DFT results

formula & symmetry & theory & result \\
\hline
Zr3NbTa6Si8 & P1 & MACE-MPA-0 (machine-learned potential) & unit-cell volume (18 atoms) 298.2 Å³ \\
MgHg2ZnSe4 & R3m & rVV10 & unit cell volume (hexagonal axes) 678.5 Å³; number of formula units Z 3 \\
Hf6ZnBi2 & P-62m & DFT (PBEsol) & volume of the unit cell (9 atoms) 192.1 Å³; volume per atom 21.34 Å³ \\
buetschliite (K$_{2}$CaC$_{2}$O$_{6}$) & - & r2SCAN meta-GGA & unit cell volume (hexagonal axes, Z = 3) 453.1 Å³ \\